First-principles data

crystal  symmetry  system  theory  remark  result
PaOTe  #129  -  r2SCAN+rVV10  -  modulus of the Pa atomic spin moment with SO coupling 0.57 Bohr magnetons; total spin mag. moment incl. SO coupling 0.79 μB per formula unit
LiBaP  #194  -  r2SCAN+rVV10  -  first moment of the normalized lithium partial phonon density of states 323 cm-1; first moment of the normalized barium partial phonon density of states 80 cm-1; first moment of the normalized phosphorus partial phonon density of states 188 cm-1
amorphous HfAl2O5  -  Zr on Hf's site  HSE06 hybrid DFT  this method failed its lab check; a learned potential made the glass; the carrier often lies away from the defect  std. dev. of the +1/0 charge transition level (above VBM, over sites) 0.25 eV
amorphous Si0.5Zr0.5O1.45N0.36 on GaN  -  -  dielectric-dependent PBE0  a learned potential made the glass  theoretical band gap of the dielectric 5.755 eV
Sr3As4  Fdd2  -  HSE06 hybrid DFT  -  theoretical bandgap energy 1.14 eV
Ge/Si0.75Ge0.21875Sn0.03125 interface on Ge(001)  -  -  HSE06+SOC  -  conduction band step from Ge to Si0.75Ge0.21875Sn0.03125 -0.530 eV; valence band step from Si0.75Ge0.21875Sn0.03125 to Ge 0.389 eV; theoretical E_g(Ge) 0.716 eV; theoretical E_g(Si0.75Ge0.21875Sn0.03125) 0.574 eV
Sn2SeS  Pmc21  -  r2SCAN+rVV10  -  bulk/shear modulus ratio 1.53; longitudinal sound velocity v_L 3.26 km s⁻¹; v_t 1.93 km s⁻¹; average sound speed v_avg 2.13 km s⁻¹; Debye temperature θ_D 215 K; minimal lattice thermal conductivity (k_min) 0.45 W/mK
YAu8Al4  #2  neutral Y_Au center (next to 4 Al, 5 Au and 1 Y), 26-atom supercell  r2SCAN meta-GGA  -  average outward displacement of the defect's nearest neighbors 0.067 Å; greatest distance moved by any host atom 0.489 Å
LaAuS2  C2/m  -  HSE06 hybrid DFT  -  theoretical bandgap energy 2.53 eV
LiNi3Si  #63  -  r2SCAN meta-GGA  -  ⟨q_Bader⟩(Li) 0.82 e; ⟨q_Bader⟩(Ni) -0.36 e; ⟨q_Bader⟩(Si) 0.24 e
Ga3AlN3As  #156  -  PET-OMat-S (machine-learned potential)  -  lowest zone-center optical phonon frequency (negative if imaginary) 68.18 cm-1
Cs3Cu2NpCl9  #164  -  r2SCAN+U+rVV10  -  formation enthalpy -1.87 eV per atom
Mg3ZnO4  #8  Zn_i center  r2SCAN with HSE06 band edges  further charges may be stable  number of unpaired electrons in the +2 charge state 0.00; number of unpaired electrons in the +1 charge state 1; number of unpaired electrons in the 0 charge state 0.00
Sr3Ca12Zn  #123  -  r2SCAN meta-GGA  -  4d-projected local density of states at the Fermi level per eV per strontium atom 1.33; 3d-projected local density of states at the Fermi level per eV per calcium atom 0.80; 3d-projected local density of states at the Fermi level per eV per zinc atom 0.003
LaCo8P5  #59  -  r2SCAN meta-GGA  -  EFG V_zz (La) -9.34 ×10²¹ V/m²; (V_xx − V_yy)/V_zz at the La site 0.28; modulus of the lanthanum nuclear quadrupole coupling e²Qq/h 46.5 MHz; highest La NQR frequency 9.89 MHz
BiTa2O6F  #74  mobile holes (h⁺)  HSE06+SOC  -  peak thermoelectric power factor per relaxation time at 300 K 18 ×10¹⁰ W/(m K² s); peak thermoelectric power factor per relaxation time at 600 K 24 ×10¹⁰ W/(m K² s); peak thermoelectric power factor per relaxation time at 900 K 27 ×10¹⁰ W/(m K² s)
Ba7Ir(BO3)6  #148  -  r2SCAN meta-GGA  -  elastic constant C15 1.6 GPa
Nb6MnRu  #139  -  r2SCAN meta-GGA  -  modulus of the ruthenium nuclear quadrupole coupling e²Qq/h 75.3 MHz; highest Ru NQR frequency 22.6 MHz
Y2Sc3Sb2  #12  121Sb Mössbauer spectroscopy  r2SCAN+rVV10  -  Sb isomer shift relative to InSb 1.84 mm/s; Sb quadrupole coupling constant -3.27 mm/s; (V_xx − V_yy)/V_zz at the Sb site 0.93
HgHI  #1  -  PET-OMAD-S+D3(BJ) (machine-learned potential)  -  lowest zone-center optical phonon frequency (negative if imaginary) 11.47 cm-1
non-crystalline Zn–Al–O (27.3 at.% Zn, 18.2 at.% Al and 54.5 at.% O)  -  -  r2SCAN+rVV10  a learned potential made the glass; this method failed its lab check; its conductivities tend to be low  thermal conductivity at 100 K from Allen-Feldman theory 0.442 W/mK; thermal conductivity at 150 K from Allen-Feldman theory 0.597 W/mK; thermal conductivity at 200 K from Allen-Feldman theory 0.706 W/mK; thermal conductivity at 250 K from Allen-Feldman theory 0.782 W/mK; thermal conductivity at 400 K from Allen-Feldman theory 0.906 W/mK; thermal conductivity at 500 K from Allen-Feldman theory 0.946 W/mK
SrZn2Ti2O7  #44  -  r2SCAN meta-GGA  -  α_e 5.58; mean LO phonon frequency ω_LO 75 meV
Na2BiSbO4  C2  -  r2SCAN meta-GGA  -  m* of holes at 4° from the c-axis 0.56 m_0; hole effective mass at 4° from the normal to the bc plane 2.4 m_0; effective hole mass parallel to b 2.5 m_0
C15H20Cl2N2Ru  #2  -  r2SCAN+rVV10  -  V/N 9.2 Å³/atom